Calculated properties

BaPt2As2 in I4/mmm; MACE-MPA-0 (machine-learned potential); unit cell volume 430.5 Å³; number of atoms in the cell 20
Ag7Cu3 in P4/mmm; PBEsol; unit cell volume 150.7 Å³; number of formula units Z 1; volume per atom 15.07 Å³
Ti3MoC4 in I4/mmm; HSE06; unit cell volume (Z = 2) 158.7 Å³; volume per atom 9.919 Å³
Na2ZnO2 in P2_1/c; SevenNet-l3i5 (machine-learned potential); unit cell volume 273.4 Å³; number of formula units Z 4
Pd6Au5In in Immm; r2SCAN; unit cell volume (Z = 2) 392.7 Å³
C4H4TlI3N2 in P-1; PET-MAD-S 1.6+D3(BJ) (machine-learned potential); unit cell volume (Z = 2) 582.3 Å³
Ga7As4Sb3 in R3; r²SCAN+SOC; unit cell volume (hexagonal axes, 42 atoms) 1058 Å³; volume per atom 25.19 Å³
FrAlGe in P4/nmm; PET-MAD-S 1.6 (machine-learned potential) (remark: doubtful: it relaxed to a cell whose proportions differ from the given one's by over 8%); unit cell volume (Z = 2) 214.6 Å³; volume per atom 35.77 Å³
BaNa2La in P4/mmm; PET-OMAD-S (machine-learned potential); unit cell volume 158.2 Å³; number of atoms in the cell 4
NiAu2CuSn2 in Immm; HSE06; unit cell volume 212.2 Å³; number of atoms in the cell 12; volume per atom 17.68 Å³
Cr4Ir3Rh in I4/mmm; PBEsol; unit cell volume 202.5 Å³; number of atoms in the cell 16
Mo2SSe2Te in C2/m; PET-MAD-S 1.6+D3(BJ) (machine-learned potential); unit cell volume 510.1 Å³; number of formula units Z 4; volume per atom 21.25 Å³
RbTlSe2 in I-4m2; r²SCAN+rVV10; unit cell volume 252.1 Å³; number of atoms in the cell 8
CrMnAsF in P4_2/nmc; r²SCAN+rVV10; unit cell volume (16 atoms) 239.8 Å³
argyrodite Ag8GeS6; rev-vdW-DF2 (remark: it relaxed far from the starting structure); unit cell volume (60 atoms) 1195 Å³
Sn2WO7 in P2_1/c; r²SCAN+rVV10; unit cell volume (40 atoms) 472.8 Å³; volume per atom 11.82 Å³